We ran PBE on orthorhombic CaLiSi2 (Pnma) and found that its cell volume V (Z = 4) is 321.3 Å³ and its volume per atom is 20.08 Å³.
When orthorhombic O8Si3Ti (Immm) is calculated with SevenNet-l3i5+D3(BJ) (machine-learned potential), the cell volume V is 203.1 Å³ and the number of atoms in the cell is 24.
When tetragonal CaMgTe2 (P4/mmm) is calculated with PET-OMat-S (machine-learned potential), the cell volume V is 119.8 Å³ and the number of atoms in the cell is 4.
When orthorhombic AlGaP3Sc (C222) is calculated with PET-OMAD-S (machine-learned potential), the cell volume V is 529.0 Å³, the number of formula units Z is 4 and the volume per atom is 22.04 Å³.
We ran r²SCAN on LaLu3W6O24 (P1) and found that its cell volume V is 461.7 Å³ and its number of atoms in the cell is 34.
We ran PBE+D3(BJ) on T′-CuLa2O4 (I4/mmm) and found that its cell volume V is 202.8 Å³ and its number of atoms in the cell is 14.
We ran r2SCAN+rVV10 on monoclinic AlOPZn (C2/c) and found that its cell volume V (64 atoms) is 1047 Å³.
We ran LDA on tetragonal AgI2Tl (I4/mcm) and found that its cell volume V is 491.3 Å³ and its number of formula units Z is 4.
When hexagonal HgTe2Zn (P63mc) is calculated with Stillinger-Weber (force field), the cell volume V is 247.1 Å³ and the number of formula units Z is 2.
We ran PBEsol on monoclinic HgS3Zn2 (P21) (remark: doubtful: it relaxed to a cell whose proportions differ from the given one's by over 8%) and found that its cell volume V (12 atoms) is 252.6 Å³.
We ran r2SCANh on cubic AsNa2Rb (Fm-3m) and found that its cell volume V (16 atoms) is 416.6 Å³.
When SrBi2Ga2O7 (R32) is calculated with PBEsol, the cell volume V (hexagonal axes) is 618.8 Å³ and the number of atoms in the cell is 36.
We ran LDA on HfPtSe4 (P-3m1) and found that its cell volume V is 129.1 Å³ and its number of formula units Z is 1.
We ran rigid-ion Morse (force field) on Fe2O3 (R-3c) and found that its cell volume V (hexagonal axes) is 285.1 Å³ and its number of formula units Z is 6.
We ran optPBE-vdW on monoclinic Ga2Na2SeTe3 (C2) and found that its cell volume V is 525.2 Å³ and its number of formula units Z is 2.
When orthorhombic C2K2O4 (Cmmm) is calculated with r²SCAN, the cell volume V (16 atoms) is 231.7 Å³.
When Li2Co3NbO8 (R-3m) is calculated with MACE-MPA-0 (machine-learned potential), the cell volume V (hexagonal axes) is 430.0 Å³ and the number of formula units Z is 3.
We ran r2SCAN+rVV10 on cubic PtTiZn2 (Fm-3m) and found that its cell volume V is 226.1 Å³, its number of formula units Z is 4 and its volume per atom is 14.13 Å³.
When monoclinic Cd3SSe3TeZn2 (Cm) is calculated with r²SCAN, the cell volume V is 531.4 Å³ and the number of formula units Z is 2.
We ran rVV10 on rhombohedral Ge2MgO6Sn (R3) and found that its cell volume V (hexagonal axes) is 403.2 Å³, its number of atoms in the cell is 30 and its volume per atom is 13.44 Å³.
When orthorhombic Be2Eu2LaSi4 (Amm2) is calculated with r²SCAN, the cell volume V (18 atoms) is 364.1 Å³.
We ran r²SCAN on NbS2 (P42/mnm) and found that its cell volume V is 122.5 Å³ and its number of formula units Z is 2.
When epsilon-FeSi (P213) is calculated with vdW-DF-cx, the cell volume V (Z = 4) is 86.24 Å³.
We ran r²SCAN on η-AuSn4 (Ccce) and found that its cell volume V is 510.1 Å³, its number of formula units Z is 4 and its volume per atom is 25.51 Å³.